La2 Ni1 Sb1 in Amm2, no. 38
functional: DFT-PBEsol
cell volume V: 210.7 Å³
number of atoms in the cell: 8

trirutile cobalt(II) tantalate
functional: r²SCAN+U
unit cell volume (Z = 2): 206.6 Å³

Pd1 Pt1 Rh1 Sc1 in Pmmm, no. 47
functional: HSEsol+SOC
cell volume V: 59.47 Å³
number of formula units Z: 1

O6 Sc3 V1 in R3, no. 146
functional: SevenNet-l3i5 (machine-learned potential)
unit cell volume (hexagonal axes, 30 atoms): 350.6 Å³
volume per atom: 11.69 Å³

In2 N1 Sc2 in R-3m, no. 166
functional: r²SCAN+rVV10
cell volume V (hexagonal axes): 281.7 Å³
number of atoms in the cell: 15
volume per atom: 18.78 Å³

Al2 As3 Ga1 in P3m1, no. 156
functional: DFT (LDA)
unit-cell volume: 269.8 Å³
number of atoms in the cell: 12

Hg1 Se4 Zn3 in P-4m2, no. 115
functional: HSEsol
cell volume (8 atoms): 189.9 Å³
volume per atom: 23.74 Å³

Ag7 In1 in Fm-3m, no. 225
functional: SCAN+rVV10
volume of the unit cell (32 atoms): 552.4 Å³

K2 O6 Ru1 Y1 in Fm-3m, no. 225
functional: DFT-r2SCAN
unit cell volume (Z = 4): 555.5 Å³

C2 N3 S3 in P21/c, no. 14
functional: r²SCAN+rVV10
cell volume: 481.3 Å³
number of atoms in the cell: 32

Ba1 S2 Te1 Zr1 in P4/nmm, no. 129
functional: r²SCAN+rVV10
unit cell volume (10 atoms): 294.1 Å³
volume per atom: 29.41 Å³

Ge1 Se6 Si2 in C2/c, no. 15
functional: r²SCAN+rVV10
conventional cell volume (Z = 4): 935.3 Å³